Task: estimate the DFT (r2SCAN) result for IrAgPb [Pnma].
Answer: volume of the unit cell 236.9 Å³, number of formula units Z 4 and volume per atom 19.74 Å³

Task: estimate the hybrid DFT (HSE06) result for Ta3In [P4/mmm].
Answer: cell volume V 74.78 Å³, number of formula units Z 1 and volume per atom 18.70 Å³